DFT results

Task: estimate the HSE06 result for BiNbTi2Zr4 (space group #38).
Answer: conventional cell volume 338.0 Å³, number of atoms in the cell 16 and volume per atom 21.13 Å³

Task: estimate the PBE result for RuCoAl2 (space group P4/mmm).
Answer: conventional cell volume 50.61 Å³ and number of atoms in the cell 4